DFT results

With r2SCAN+U, we obtain for triclinic Co1 O24 P6 V3 (P1) a cell volume of 426.7 Å³, a number of formula units Z of 1 and a volume per atom of 12.55 Å³.

With PBEsol, we obtain for rhombohedral Cs2 Nb1 O6 Ta1 (R3m) a unit-cell volume (hexagonal axes) of 436.1 Å³ and a number of formula units Z of 3.

With r2SCAN, we obtain for orthorhombic Ga1 Pt1 Sr1 Zn2 (Imm2) a conventional cell volume of 200.9 Å³ and a number of formula units Z of 2.

Calculations on Sr2STe (P4/mmm) with vdW-DF3-opt1 yield a cell volume V of 127.0 Å³ and a number of atoms in the cell of 4.

With PBEsol, we obtain for orthorhombic Ca1 Cd1 Li1 (Imm2) a conventional cell volume of 298.7 Å³ and a number of formula units Z of 4.

Calculations on orthorhombic Al1 As1 In3 P2 Sb1 (Pmm2) with PBE yield a unit cell volume of 222.6 Å³ and a number of formula units Z of 1.

With r2SCAN, we obtain for tetragonal Br1 Cl4 I1 Rb2 S1 (I4mm) a unit cell volume of 552.4 Å³, a number of atoms in the cell of 18 and a volume per atom of 30.69 Å³.

With rev-vdW-DF2, we obtain for Pt2Te3 (R-3m) a conventional cell volume (hexagonal axes, 30 atoms) of 726.0 Å³.

With MACE-MPA-0 (machine-learned potential), we obtain for rhombohedral O5 Sn3 Zn2 (R$\bar{3}$m) a volume of the unit cell (hexagonal axes, Z = 3) of 418.9 Å³.

Calculations on monoclinic ordered CeSn$_{0.75}$Si$_{0.25}$ (Pm) with r2SCAN yield a volume of the unit cell (8 atoms) of 235.8 Å³.

Calculations on monoclinic yttrium scandate (P2/m) with SevenNet-0 (machine-learned potential) yield a cell volume (Z = 2) of 126.9 Å³.

Calculations on tetragonal Mg4 Nb1 S5 (I4/m) with SG4 yield a conventional cell volume (Z = 2) of 334.8 Å³ and a volume per atom of 16.74 Å³.

With HSE06, we obtain for trigonal Cd3 Hg3 S2 Se4 (P3m1) a cell volume of 336.6 Å³ and a number of formula units Z of 1.

With r2SCAN, we obtain for hexagonal Cu5 Li2 S5 (P6$_3$/mmc) a cell volume (Z = 2) of 382.6 Å³.

With r2SCAN, we obtain for tetragonal Hg4 Mg1 O5 (I4/m) a unit cell volume of 273.8 Å³ and a number of formula units Z of 2.

Calculations on orthorhombic Mn1 Nb1 P1 (Pnma) with SevenNet-l3i5 (machine-learned potential) yield a unit cell volume of 159.0 Å³ and a number of formula units Z of 4.

Calculations on rock-salt CsCl (Fm-3m) with PBE+D3 yield a unit-cell volume of 357.6 Å³ and a number of formula units Z of 4.

Calculations on pyrochlore lutetium titanate (Fd$\bar{3}$m) with r2SCAN yield a unit cell volume of 999.8 Å³, a number of atoms in the cell of 88 and a volume per atom of 11.36 Å³.

With r2SCAN, we obtain for orthorhombic Cu2 K1 Nb1 S4 (Ama2) a cell volume (Z = 4) of 754.6 Å³.

With PBEsol, we obtain for triclinic Hf4 Mg3 Zr2 (P$\bar{1}$) a unit cell volume of 200.0 Å³ and a number of atoms in the cell of 9.

Calculations on LaCu3Fe4O12 (Im-3) with r2SCAN yield a cell volume of 396.0 Å³ and a number of atoms in the cell of 40.

With revPBE, we obtain for hexagonal dinickel germanide (P6$_3$/mmc) a unit cell volume of 73.77 Å³ and a number of atoms in the cell of 6.

With r2SCAN+rVV10, we obtain for tetragonal Ga4 Ge1 Sb2 Te1 (I$\bar{4}$) a unit cell volume (16 atoms) of 436.3 Å³.

With r2SCAN, we obtain for tetragonal Ca1 Ge2 Pd2 (I4/mmm) a cell volume V of 187.3 Å³ and a number of formula units Z of 2.

Calculations on hexagonal diamond Si (P63/mmc) with PBE yield a unit cell volume of 81.78 Å³ and a number of atoms in the cell of 4.

With PW91, we obtain for tetragonal Al2 In1 N4 Y1 (P$\bar{4}$2m) a unit cell volume of 109.0 Å³ and a number of atoms in the cell of 8.

Calculations on cubic CuTi$_2$S$_4$ with PBE yield a unit cell volume of 1009 Å³ and a number of atoms in the cell of 56.

Calculations on CaLaIrIn (Amm2) with r2SCAN yield a unit cell volume of 215.9 Å³ and a number of formula units Z of 2.

With WC, we obtain for tetragonal Cl1 La1 O4 Sb2 (P4/mmm) a unit-cell volume of 129.9 Å³ and a number of atoms in the cell of 8.

Calculations on YScCS (P63mc) with PET-OMat-S (machine-learned potential) yield a volume of the conventional unit cell (Z = 2) of 138.4 Å³.

Calculations on Hf4Ni15Sn (P4/mmm) with r2SCAN yield a cell volume of 251.6 Å³, a number of formula units Z of 1 and a volume per atom of 12.58 Å³.

With r2SCAN, we obtain for orthorhombic Al1 Ga3 N2 P2 (Pmm2) a unit-cell volume of 122.3 Å³ and a number of atoms in the cell of 8.